Computed values

Q: What does r2SCAN meta-GGA give for Ba3Mn2O8 (barium manganate(V)) in No. 166?
A: The unit cell volume (hexagonal axes, Z = 3) is 606.5 Å³ and the volume per atom is 15.55 Å³.

Q: What does r2SCAN meta-GGA give for SnSi2Ge3 in No. 36?
A: The unit cell volume is 562.3 Å³, the number of atoms in the cell is 24 and the volume per atom is 23.43 Å³.